compound	space group	system	experiment	functional	energy of formation [eV/atom]
K2Zr(NH2)6	R-3c, No. 167	-	-	DFT (r2SCAN)	-0.55
WOS	R3m, No. 160	-	-	r2SCAN+D4	-1.40
Tl3TiOF5	P1, No. 1	-	-	DFT (r2SCAN)	-2.60
Sr5S4Se	C2/m	-	-	DFT (r2SCAN)	-2.46
TiRuFeGe	F-43m	-	-	r2SCAN+rVV10	-0.53
RbB2F7	C2, No. 5	-	-	DFT (r2SCAN)	-3.14
CsGdHgS3	Cmcm, No. 63	-	-	r2SCAN+rVV10	-1.51
copper monoselenide (CuSe)	P6_3mc, No. 186	spin-paired calculation	CuSe (P63/mmc): formation enthalpy = -39.5 kJ/mol (298 K)	r2SCAN+rVV10	-0.16